First-principles data

La3IrZn (space group Fmmm, no. 69) was studied in r²SCAN, where its field gradient Vzz (Zn) equals 0.87 ×10²¹ V/m², its field gradient's asymmetry (Zn) equals 0.57, its quadrupole coupling size (Zn) equals 2.55 MHz and its highest NQR line (Zn) equals 0.726 MHz. CsIO4 (space group Pnma) was studied in r²SCAN, where its field gradient Vzz (Cs) equals -3.10 ×10²¹ V/m², its field gradient's asymmetry (Cs) equals 0.67, its quadrupole coupling size (Cs) equals 0.257 MHz, its highest NQR line (Cs) equals 0.053 MHz, its field gradient Vzz (I) equals -0.25 ×10²¹ V/m² and its field gradient's asymmetry (I) equals 0.53. Within r²SCAN, Hg3Se2F2 (space group I2_13, no. 199) is found to have a field gradient Vzz (Se) of -4.30 ×10²¹ V/m², a field gradient's asymmetry (Se) of 0.00, a field gradient Vzz (F) of -3.54 ×10²¹ V/m² and a field gradient's asymmetry (F) of 0.00. BaAg8Zn4 (space group I4/mmm, no. 139) was studied in r²SCAN, where its field gradient Vzz (Ba) equals 2.22 ×10²¹ V/m², its field gradient's asymmetry (Ba) equals 0.00, its quadrupole coupling size (Ba) equals 12.6 MHz, its highest NQR line (Ba) equals 6.32 MHz, its field gradient Vzz (Zn) equals -1.88 ×10²¹ V/m² and its field gradient's asymmetry (Zn) equals 0.66. Within r²SCAN, VMoPt4 (space group Pmmm, no. 47) is found to have a field gradient Vzz (V) of 3.35 ×10²¹ V/m², a field gradient's asymmetry (V) of 0.27, a quadrupole coupling size (V) of 4.21 MHz, a highest NQR line (V) of 0.895 MHz and a field gradient Vzz (Mo) of -2.59 ×10²¹ V/m². Within r2SCAN+rVV10, Ge2SeS (space group Pmc2_1, no. 26) is found to have a field gradient Vzz (Se) of -10.9 ×10²¹ V/m², a field gradient's asymmetry (Se) of 0.32, a field gradient Vzz (S) of -6.83 ×10²¹ V/m², a field gradient's asymmetry (S) of 0.08, a quadrupole coupling size (S) of 11.5 MHz and a highest NQR line (S) of 5.73 MHz. KSr2YI8 (space group P2/m, no. 10) was studied in r2SCAN+rVV10, where its field gradient Vzz (K) equals -0.93 ×10²¹ V/m², its field gradient's asymmetry (K) equals 0.96, its quadrupole coupling size (K) equals 1.36 MHz, its highest NQR line (K) equals 0.777 MHz, its field gradient Vzz (Sr) equals -1.26 ×10²¹ V/m² and its field gradient's asymmetry (Sr) equals 0.91. Within r²SCAN, CoPa2ZrS5 (space group Cmc2_1, no. 36) is found to have a field gradient Vzz (Co) of 3.66 ×10²¹ V/m², a field gradient's asymmetry (Co) of 0.15, a quadrupole coupling size (Co) of 37.2 MHz, a highest NQR line (Co) of 7.95 MHz, a field gradient Vzz (Zr) of 2.73 ×10²¹ V/m² and a field gradient's asymmetry (Zr) of 0.02. BaU2B2O10 (space group C2/m) was studied in r²SCAN, where its field gradient Vzz (Ba) equals 5.17 ×10²¹ V/m², its field gradient's asymmetry (Ba) equals 0.04, its quadrupole coupling size (Ba) equals 29.5 MHz and its highest NQR line (Ba) equals 14.7 MHz. Within r²SCAN, SrCaRhP (space group Amm2) is found to have a field gradient Vzz (Sr) of 2.73 ×10²¹ V/m², a field gradient's asymmetry (Sr) of 0.12, a quadrupole coupling size (Sr) of 20.1 MHz, a highest NQR line (Sr) of 3.35 MHz, a field gradient Vzz (Ca) of -1.65 ×10²¹ V/m² and a field gradient's asymmetry (Ca) of 0.46. Ba2AlSnTe5 (space group Cmc2_1, no. 36) was studied in r2SCAN+rVV10, where its field gradient Vzz (Al) equals -1.03 ×10²¹ V/m², its field gradient's asymmetry (Al) equals 0.60, its quadrupole coupling size (Al) equals 3.64 MHz, its highest NQR line (Al) equals 1.03 MHz, its field gradient Vzz (Sn) equals -4.60 ×10²¹ V/m² and its field gradient's asymmetry (Sn) equals 0.21. Within r²SCAN, Ta2RhB2 (space group P4/mbm, no. 127) is found to have a field gradient Vzz (Ta) of 9.44 ×10²¹ V/m², a field gradient's asymmetry (Ta) of 0.57, a quadrupole coupling size (Ta) of 724 MHz, a highest NQR line (Ta) of 150 MHz, a field gradient Vzz (Rh) of -9.05 ×10²¹ V/m² and a field gradient's asymmetry (Rh) of 0.00. LuPoBr (space group Pmmn, no. 59) was studied in r2SCAN+rVV10, where its field gradient Vzz (Br) equals -12.0 ×10²¹ V/m², its field gradient's asymmetry (Br) equals 0.50, its quadrupole coupling size (Br) equals 89.5 MHz and its highest NQR line (Br) equals 46.6 MHz. Within r²SCAN, Cu2ZnSnS4 (CZTS) (space group P-42c, no. 112) is found to have a field gradient Vzz (S) of 10.6 ×10²¹ V/m², a field gradient's asymmetry (S) of 0.33, a quadrupole coupling size (S) of 17.8 MHz and a highest NQR line (S) of 9.07 MHz. Sr4SnSe5 (space group I4) was studied in r2SCAN+rVV10, where its field gradient Vzz (Sr) equals -0.56 ×10²¹ V/m², its field gradient's asymmetry (Sr) equals 0.78, its quadrupole coupling size (Sr) equals 4.09 MHz, its highest NQR line (Sr) equals 0.647 MHz, its field gradient Vzz (Sn) equals -11.7 ×10²¹ V/m² and its field gradient's asymmetry (Sn) equals 0.00. Within r²SCAN, PbSc2(SeO3)4 (space group P1, no. 1) is found to have a field gradient Vzz (Pb) of 10.2 ×10²¹ V/m² and a field gradient's asymmetry (Pb) of 0.50. SrNi2In (space group R-3m, no. 166) was studied in r²SCAN, where its field gradient Vzz (Sr) equals -8.37 ×10²¹ V/m², its field gradient's asymmetry (Sr) equals 0.00, its quadrupole coupling size (Sr) equals 61.7 MHz, its highest NQR line (Sr) equals 10.3 MHz, its field gradient Vzz (Ni) equals 3.08 ×10²¹ V/m² and its field gradient's asymmetry (Ni) equals 0.00. CaRh6In5 (space group Cmmm, no. 65) was studied in r²SCAN, where its field gradient Vzz (Ca) equals -0.15 ×10²¹ V/m², its field gradient's asymmetry (Ca) equals 0.38, its quadrupole coupling size (Ca) equals 0.151 MHz and its highest NQR line (Ca) equals 0.032 MHz. VMn2Rh3 (space group Pmmm, no. 47) was studied in r²SCAN, where its field gradient Vzz (V) equals -1.28 ×10²¹ V/m², its field gradient's asymmetry (V) equals 0.98, its quadrupole coupling size (V) equals 1.61 MHz, its highest NQR line (V) equals 0.309 MHz, its field gradient Vzz (Mn) equals -0.94 ×10²¹ V/m² and its field gradient's asymmetry (Mn) equals 0.58. Within r2SCAN+rVV10, qtz-C8H4F6N4Zn is found to have a field gradient Vzz (Zn) of 4.89 ×10²¹ V/m², a field gradient's asymmetry (Zn) of 0.58, a quadrupole coupling size (Zn) of 14.4 MHz and a highest NQR line (Zn) of 4.09 MHz. Within r2SCAN+rVV10, TlHgIBr2 (space group P2_1/m, no. 11) is found to have a field gradient Vzz (Tl) of -2.48 ×10²¹ V/m², a field gradient Vzz (I) of 59.6 ×10²¹ V/m², a field gradient's asymmetry (I) of 0.24, a quadrupole coupling size (I) of 992 MHz and a highest NQR line (I) of 294 MHz. Within r2SCAN+rVV10, Sc4GeTe4 (space group C2/m, no. 12) is found to have a field gradient Vzz (Ge) of -0.35 ×10²¹ V/m², a field gradient's asymmetry (Ge) of 0.76, a quadrupole coupling size (Ge) of 1.64 MHz and a highest NQR line (Ge) of 0.260 MHz. CaSiN2 (calcium silicon nitride) (space group Cmce, no. 64) was studied in r²SCAN, where its field gradient Vzz (Ca) equals -5.68 ×10²¹ V/m², its field gradient's asymmetry (Ca) equals 0.53, its quadrupole coupling size (Ca) equals 5.60 MHz, its highest NQR line (Ca) equals 1.16 MHz, its field gradient Vzz (Si) equals 1.87 ×10²¹ V/m² and its field gradient's asymmetry (Si) equals 0.50. Within r²SCAN, hydroboracite (CaMgB6O8(OH)6·3H2O) is found to have a field gradient Vzz (Ca) of -1.86 ×10²¹ V/m², a field gradient's asymmetry (Ca) of 0.17, a quadrupole coupling size (Ca) of 1.83 MHz, a highest NQR line (Ca) of 0.392 MHz, a field gradient Vzz (Mg) of 2.13 ×10²¹ V/m² and a field gradient's asymmetry (Mg) of 0.46. Within r2SCAN+rVV10, TaV3Se8 (space group R-3m, no. 166) is found to have a field gradient Vzz (Ta) of -16.4 ×10²¹ V/m², a field gradient's asymmetry (Ta) of 0.00, a quadrupole coupling size (Ta) of 1254 MHz, a highest NQR line (Ta) of 269 MHz, a field gradient Vzz (V) of 2.63 ×10²¹ V/m² and a field gradient's asymmetry (V) of 0.42. BaPt6Al12 (space group R-3m) was studied in r²SCAN, where its field gradient Vzz (Ba) equals 5.03 ×10²¹ V/m², its field gradient's asymmetry (Ba) equals 0.00, its quadrupole coupling size (Ba) equals 28.7 MHz and its highest NQR line (Ba) equals 14.3 MHz. Ba3As2 (barium arsenide) (space group P-3m1, no. 164) was studied in r2SCAN+rVV10, where its field gradient Vzz (As) equals 0.23 ×10²¹ V/m², its field gradient's asymmetry (As) equals 0.00, its quadrupole coupling size (As) equals 1.76 MHz and its highest NQR line (As) equals 0.880 MHz. HfZrBiP (space group P-3m1, no. 164) was studied in r²SCAN, where its field gradient Vzz (Hf) equals -4.63 ×10²¹ V/m², its field gradient's asymmetry (Hf) equals 0.00, its quadrupole coupling size (Hf) equals 377 MHz, its highest NQR line (Hf) equals 80.8 MHz, its field gradient Vzz (Zr) equals -1.05 ×10²¹ V/m² and its field gradient's asymmetry (Zr) equals 0.00. KSO2Br (space group Pmmn, no. 59) was studied in r2SCAN+rVV10, where its field gradient Vzz (O) equals -9.38 ×10²¹ V/m², its field gradient's asymmetry (O) equals 0.66, its quadrupole coupling size (O) equals 5.81 MHz and its highest NQR line (O) equals 1.63 MHz. Within r²SCAN, double perovskite Sr2YIrO6 (space group Fm-3m, no. 225) is found to have a field gradient Vzz (Sr) of 0.00 ×10²¹ V/m², a field gradient Vzz (Y) of 0.00 ×10²¹ V/m², a field gradient Vzz (Ir) of 0.00 ×10²¹ V/m², a field gradient Vzz (O) of 5.66 ×10²¹ V/m², a field gradient's asymmetry (O) of 0.00 and a quadrupole coupling size (O) of 3.51 MHz. KAg(NO3)4 (space group P21/c) was studied in r²SCAN, where its field gradient Vzz (K) equals 1.21 ×10²¹ V/m², its field gradient's asymmetry (K) equals 0.88, its quadrupole coupling size (K) equals 1.76 MHz, its highest NQR line (K) equals 0.987 MHz, its field gradient Vzz (Ag) equals -7.18 ×10²¹ V/m² and its field gradient's asymmetry (Ag) equals 0.10. Within r²SCAN, LaNi3Ge2 (space group P6_3/mmc, no. 194) is found to have a field gradient Vzz (La) of -4.98 ×10²¹ V/m², a field gradient's asymmetry (La) of 0.00, a quadrupole coupling size (La) of 24.8 MHz and a highest NQR line (La) of 5.32 MHz.